DFT results

crystal; space group; system; functional; work function Φ [eV]
ScRhAs; P-62m; (10-10) surface, ending in ScRhAs over Rh; r2SCAN; 4.1